Computed values

- La2RuCu (Amm2, orthorhombic): DFT (r2SCAN) imaginary part of the dielectric constant due to interband transitions at 3 eV 14, imaginary part of the dielectric constant due to interband transitions at 5 eV 5.8
- NiRh4Ge2 (R-3m): DFT (r2SCAN) imaginary part of the dielectric constant due to interband transitions at 3 eV 13, imaginary part of the dielectric constant due to interband transitions at 5 eV 7.5
- Y6CoZn5 (Immm, orthorhombic): r2SCAN + spin-orbit coupling Co orbital moment for magnetization along the b axis 0.062 μ_B, orbital contribution to the Co magnetic moment with spins oriented along the a axis 0.062 μ_B
- Al6P5As (P-4m2, tetragonal), +1.6% axial strain in the [001] direction: DFT (r2SCAN) minimum optical phonon frequency ω_min at the Γ point (imaginary modes negative) 82.68 1/cm, average lattice thermal conductivity at room temperature 55.33 W m-1 K-1, κ_lat ⊥ c at room temperature 64.55 W m-1 K-1, c-axis κ_lat at room temperature 36.90 W m-1 K-1, isotropic average of the lattice thermal conductivity tensor at room temperature in the absence of isotopic disorder 55.33 W m-1 K-1
- CsHg2(NO3)2 (P-1, triclinic): DFT (r2SCAN) computed fundamental gap including spin–orbit effects 0.00 eV
- C12H13NO3RuSi (P-1, triclinic): r2SCAN+rVV10 computed E_g^dir 2.76 eV
- Ta3TiC4, (11-20) surface slab, thickness ≈ 8 Å, indexed as {110} in the underlying cubic cell, Nb substituted for the outermost Ta: DFT (r2SCAN) computed bandgap 0.00 eV
- LaCuPdSb2 (P4/nmm), neutral B interstitial, 40-atom cell: vdW-DF3-opt2 DOS within ~0.4 eV of E_F 0.354 states/eV per atom
- Co2FeGa (P4/mmm): DFT (r2SCAN) 3d orbital population per Co atom (occupied states) 7.9, mean energy of the filled cobalt 3d states measured from the Fermi level -2.47 eV, 3d orbital population per Fe atom (occupied states) 6.6, mean energy of the filled iron 3d states measured from the Fermi level -3.54 eV, 4s orbital population per Ga atom (occupied states) 1.1, mean energy of the filled gallium 4s states measured from the Fermi level -7.88 eV
- MnSnGeO6 (P4_2nm, tetragonal): r2SCAN+U volume magnetization μ_0M 0.38 T
- ScCu2Al (Fm-3m): DFT (r2SCAN) ρ(300 K) 14.0 μΩ·cm
- CuAu3(100) (Pm-3m) covered by ZrN(100) (Fm-3m): r2SCAN+rVV10 work of separation (WoS) 2.37 J/m^2, minimum distance across the interface d_min 2.80 Å, work function difference (film minus the substrate) -2.98 eV